Computed values

DFT-PBEsol gives Mg3SSeTe [Imm2, orthorhombic] a volume of the unit cell of 324.2 Å³, a number of atoms in the cell of 12 and a volume per atom of 27.01 Å³.

DFT-r2SCAN gives Y6Ir2O [C2/m, monoclinic] a volume of the unit cell of 425.9 Å³ and a number of atoms in the cell of 18.

MACE-MPA-0 (machine-learned potential) gives ordered Si1.5Sn0.5C [P3m1, trigonal] a volume of the unit cell of 187.7 Å³, a number of atoms in the cell of 12 and a volume per atom of 15.64 Å³.

GFN1-xTB (tight binding) gives Nb7Cu [I4/mmm, tetragonal] a volume of the unit cell of 293.9 Å³, a number of formula units Z of 2 and a volume per atom of 18.37 Å³.

DFT-PBEsol predicts that FeAg12In3 [P4/mmm, tetragonal] has a volume of the unit cell (Z = 1) of 275.4 Å³.

DFT-r2SCAN gives K2PtH6 [Fm-3m, cubic] a volume of the unit cell (Z = 4) of 534.2 Å³.

DFT (LDA) predicts that GaSb [P-6m2] has a volume of the unit cell of 44.48 Å³ and a number of atoms in the cell of 2.

r2SCAN+rVV10 predicts that Y4AuTeSe2 [P2/m, monoclinic] has a volume of the unit cell (Z = 1) of 205.0 Å³.

DFT-PBEsol gives rock-salt MgSe [Fm-3m] a volume of the unit cell of 161.4 Å³, a number of atoms in the cell of 8 and a volume per atom of 20.17 Å³.

DFT-r2SCAN predicts that TaPtAl [Imma, orthorhombic] has a volume of the unit cell (12 atoms) of 186.2 Å³ and a volume per atom of 15.52 Å³.

PET-OMat-S (machine-learned potential) predicts that LaPd2SbP [P4/nmm, tetragonal] has a volume of the unit cell (Z = 2) of 207.0 Å³.

DFT-PBEsol gives Ta4N3 [Fmmm] a volume of the unit cell of 324.4 Å³, a number of formula units Z of 4 and a volume per atom of 11.59 Å³.

MACE-MPA-0 (machine-learned potential) gives Ag2In2STe3 [C2] a volume of the unit cell of 518.7 Å³, a number of atoms in the cell of 16 and a volume per atom of 32.42 Å³.

DFT-r2SCAN gives La2Pt2InGe2Sb [Immm] a volume of the unit cell of 735.4 Å³ and a number of atoms in the cell of 32.

r2SCAN+rVV10 predicts that Fe2AlN3 [P3m1] has a volume of the unit cell of 64.68 Å³ and a number of formula units Z of 1.

DFT-r2SCAN gives NaCa6NiGe2O12 [R32, rhombohedral] a volume of the unit cell (hexagonal axes) of 777.5 Å³ and a number of atoms in the cell of 66.